formula & symmetry & theory & volume of the conventional unit cell (Z = 4) [Å³] \\
\hline
La1 Sb1 Si1 Zn1 & P2$_1$, monoclinic & r2SCAN+rVV10 & 385.3 \\